Computed values

Q: What does r2SCAN meta-GGA give for V₂GeC (P6₃/mmc, #194)?
A: The 300 K resistivity of 8-nm-wide square nanowires from r2SCAN, corrected for spin-orbit interaction where applicable is 42.9 micro-ohm cm, the r2SCAN Drude scattering time τ of electrons at room temperature, including any SOC correction is 9.7 fs, the phonon contribution to the resistivity at 77 K from Ziman's formula with the r2SCAN functional and any spin-orbit coupling (SOC) correction is 2.34 micro-ohm cm, the Drude plasma energy at the r2SCAN level, with any correction for the spin-orbit interaction is 4.18 eV, the r2SCAN phonon-limited temperature coefficient of resistivity α at room temperature with any correction for spin-orbit coupling is 0.449 % per K and the ρ_max/ρ_min over directions (r2SCAN, SOC-corrected where applicable) is 1.10.

Q: What does r2SCAN meta-GGA give for Zr₃ZnO (zirconium zinc oxide) (Cmcm, #63)?
A: The 300 K resistivity of 8-nm-wide square nanowires from r2SCAN, corrected for spin-orbit interaction where applicable is 34.0 micro-ohm cm, the r2SCAN Drude scattering time τ of electrons at room temperature, including any SOC correction is 7.3 fs, the phonon contribution to the resistivity at 77 K from Ziman's formula with the r2SCAN functional and any spin-orbit coupling (SOC) correction is 8.40 micro-ohm cm, the Drude plasma energy at the r2SCAN level, with any correction for the spin-orbit interaction is 3.47 eV, the r2SCAN phonon-limited temperature coefficient of resistivity α at room temperature with any correction for spin-orbit coupling is 0.367 % per K and the electrical resistivity anisotropy ratio (max/min) is 5.59.

Q: What does r2SCAN meta-GGA give for Pd₄As₃Se₅ (R3, #146)?
A: The 300 K resistivity of 8-nm-wide square nanowires from r2SCAN, corrected for spin-orbit interaction where applicable is 58.1 micro-ohm cm, the Drude relaxation time at room temperature is 12.37 fs, the phonon contribution to the resistivity at 77 K from Ziman's formula with the r2SCAN functional and any spin-orbit coupling (SOC) correction is 8.50 micro-ohm cm, the unscreened plasma frequency ω_p from the r²SCAN functional is 2.80 eV, the r2SCAN phonon-limited temperature coefficient of resistivity α at room temperature with any correction for spin-orbit coupling is 0.357 % per K and the ρ_max/ρ_min over directions (r2SCAN, SOC-corrected where applicable) is 1.61.